First-principles data

RuP2O7(010) surface [P-1, no. 2], terminated by PO over O and O, from the bulk band edges; HSE06; surface ionization energy: 8.58 eV
InSnBr3(11-20) surface [R3c, no. 161], 11.9 Å thin film; HISS (remark: doubtful: the cells may differ in a second way, such as a distortion that only some of them made, so their differences needn't come from the stated change); computed smallest direct gap: 3.184 eV
LaMg2As2 [C2/m, no. 12]; r²SCAN; density: 4.660 g/cm³; mean distance to the nearest neighbour: 2.740 Å; mean distance from La to its 6 nearest neighbours: 3.156 Å
KBaLaBr6 [P-31c, no. 163]; r2SCAN+rVV10; energy above hull: 108 meV/atom; cohesive energy: 4.03 eV/atom; density: 3.66 g/cm³
Mg3STe2 [Imm2, no. 44]; r2SCAN+rVV10; volume: 29.3 Å³ per atom
Li3Mn3Sn2 [C2/m, no. 12]; r²SCAN; bulk modulus: 50 GPa
SrSnSe2 [P21/c, no. 14]; r2SCAN+rVV10 shifted to the HSE06 gap; computed onset above band gap: 0.11 eV; onset of direct absorption at 10 per μm: 1.99 eV; direct absorption at 589 nm: 12 per μm; efficiency of an ideal solar cell 0.5 μm thick by direct absorption: 28.1 %
LaTaNbRu2 [I-4m2, no. 119]; r²SCAN; field gradient Vzz (Ru): -9.71 ×10²¹ V/m²; field gradient's asymmetry (Ru): 0.09; quadrupole coupling size (Ru): 108 MHz; highest NQR line (Ru): 32.4 MHz
BaCo2In9 [P6/mmm]; r²SCAN; quadrupole coupling size (Co): 16.5 MHz; highest NQR line (Co): 3.54 MHz
La6InSn2 [P-62m, no. 189]; PBEsol; formation energy: -0.54 eV per atom
SmCuPb [P63mc]; r²SCAN; permittivity at 633 nm (ε1): 1.8; permittivity at 633 nm (ε2): 34
ZrPt2 [I4/mmm, no. 139]; r²SCAN; resistivity times mean free path, ρλ (in the basal plane): 14.30 10⁻¹⁶ Ω m²; resistivity times mean free path, ρλ (along c): 16.33 10⁻¹⁶ Ω m²
NiMn3O8 [R-3m]; r2SCAN+U shifted to the HSE06 gap; refractive index at long wavelengths: 2.55; electronic permittivity: 6.50; refractive index at 589 nm: 2.76; birefringence at long wavelengths: 0.073; birefringence at 589 nm: 0.133; Abbe number: 8.9
PbPd2O4 [I41/a], (211) surface; PBEsol; surface energy: 1.13 J/m²
inverse perovskite Yb3SnO(110) surface, terminated by a half-occupied layer of Yb over YbSnO; r²SCAN; tensile surface stress averaged over directions: 0.3 N/m
BaMg4Ge2 [P42/mnm, no. 136]; r²SCAN; quadrupole coupling size (Mg): 3.49 MHz; highest NQR line (Mg): 1.01 MHz; field gradient Vzz (Ge): 7.46 ×10²¹ V/m²; field gradient's asymmetry (Ge): 0.37; quadrupole coupling size (Ge): 35.4 MHz; highest NQR line (Ge): 5.83 MHz
WMo6 [I4/mmm, no. 139]; r²SCAN; formation energy: 0.00 eV per atom
Ba3Mo2As4 [F-43m]; r²SCAN; volume: 35.8 Å³ per atom
CoTi2N2 [P4/nmm, no. 129], j: 0.3, double counting: fixed, bands: r2scan, kelvin: 600; r2SCAN+DMFT at 600 K with J = 0.3 eV and a fixed double counting, paramagnetic; paramagnet's gap by DMFT: 0.0 eV; paramagnet's largest lasting local moment along one axis by DMFT: 0.59 μB; largest instantaneous local moment along one axis by DMFT: 1.42 μB
PdAuZn [I4mm, no. 107], biaxially strained by +1.5% in the (001) plane; PET-OMAD-S (machine-learned potential); volume: 14.9 Å³ per atom
Gd2BiO2(001)/zinc aluminum telluride (100) stack; r2SCAN+rVV10; shortest distance across: 3.03 Å; interface dipole: -1.83 eV
VFe5Si4 [P4/mmm, no. 123]; r2SCAN+SOC; orbital moments (spins along c, V): -0.002 μB; orbital moments (spins along a, V): -0.004 μB
tetragonal Al2S3, substitutional F impurity at the S site (FS), 16h site at (0, 0.01, 0.08); DD-RSH-CAM; transition level above valence band (+1/0): 3.02 eV; transition level below conduction band (+1/0): 0.05 eV
BaSrAm2O6 [P21/m]; r²SCAN; mean Bader basin volume (Ba): 23.2 Å³; mean Bader basin volume (Sr): 17.8 Å³; mean Bader basin volume (Am): 15.7 Å³; mean Bader basin volume (O): 14.9 Å³
Sc2TaRh9 [P4/mmm, no. 123]; r²SCAN; plasma frequency: 5.06 eV; rms Fermi velocity: 4.19 ×10⁵ m/s; resistivity times mean free path: 9.08 ×10⁻¹⁶ Ω m²; lowest plasma frequency: 4.77 eV; highest plasma frequency: 5.20 eV; resistivity times mean free path along best axis: 8.47 ×10⁻¹⁶ Ω m²
Pt2TeSe [R3m]; r2SCAN+rVV10; wavelength (dip in reflectance): 690 nm; reflectance (dip in reflectance): 49 %
Tl2HgCd3Te5 [Pm, no. 6]; r2SCAN+rVV10; bulk modulus: 36 GPa
MgScMoO4 [Imma, no. 74], substitutional Ta impurity at the Mo site (TaMo), x_Ta = 12.5%; r2SCAN+D3(BJ)-ATM (remark: doubtful: the cells may differ in a second way, such as a distortion that only some of them made, so their differences needn't come from the stated change); density of states within about 0.4 eV of the Fermi level: 0.339 states/eV per atom
AgSnSbS4 [Imma]; HSE06+SOC; undoped Seebeck coefficient (a, 300 K): -621 μV/K; undoped Seebeck coefficient (a, 600 K): -303 μV/K; undoped Seebeck coefficient (a, 900 K): -212 μV/K; undoped Seebeck coefficient (b, 300 K): -508 μV/K; undoped Seebeck coefficient (b, 600 K): -237 μV/K; undoped Seebeck coefficient (b, 900 K): -164 μV/K
Mg5Sc3 [I4/mmm, no. 139]; PET-OMAD-S (machine-learned potential); shear modulus (Hill average): 17.40 GPa; Young's modulus (Hill average): 46.09 GPa; elastic constant C11: 89.37 GPa; elastic constant C12: 0.13 GPa; elastic constant C13: 42.70 GPa; elastic constant C33: 44.50 GPa
BaMgAsF [P4/nmm, no. 129], temperature: 600 K; r²SCAN; lattice thermal conductivity: 2.5 W/(m K); isotopically pure lattice thermal conductivity: 2.5 W/(m K); lattice thermal conductivity in 100 nm grains: 1.9 W/(m K); lattice thermal diffusivity: 1.4 mm²/s; isochoric heat capacity: 1.75 MJ/(m³ K); heat capacity weighted anharmonic linewidth percent of frequency: 3.5
NH4MgF3 [I4/mcm, no. 140], face: (0 0 1); r²SCAN; share of the equilibrium shape on {001}: 16 %